## Ba<sub>2</sub>CuNS in I4mm
r2SCAN+rVV10 results
total magnetic moment: 0.00 μB/formula unit

## LiH in F-43m
PBE results
magnetic moment: 0.00 μB per formula unit